Computed values

ScC in Pmmn / PBEsol / net spin moment: 0.00 μ_B/atom
olivine-type Mg2SnSe4 / r²SCAN+rVV10 shifted to the HSE06 gap / RI at 589 nm (along a): 2.67 / index of refraction along b at a wavelength of 589 nm: 2.67 / n (E ∥ c, λ = 589 nm): 2.90
MnB2O4 in C2/c, monoclinic / HSE06 / max. abs. magnetic moment per Mn atom (within atomic spheres): 4.25 μB
La2Pd3PtSb4 in P-4m2, tetragonal / r²SCAN / zz component of the La electric-field-gradient tensor in its principal axis system: -0.36 ×10²¹ V/m² / ηQ(La): 0.88 / size of the La NMR quadrupolar coupling CQ: 1.81 MHz / highest zero-field quadrupole resonance frequency of the La nuclei: 0.357 MHz